First-principles data

We ran DFT (r2SCAN) on CaLu2O4 in #63 and found that its E_f is -3.6 eV atom⁻¹. We ran vdW-DF3-opt1 on PtRu in #123 and found that its E_f is 0.1 eV atom⁻¹.